First-principles data

1. VSeTe [C2/m]: PBEsol unit cell volume 266.8 Å³, number of formula units Z 4